DFT results

Within r2SCAN, AlB2-type TiB2 (biaxial ε_∥ = +2%, (0001) plane) (remark: doubtful) is found to have an ω_p ∥ c of 3.273 eV.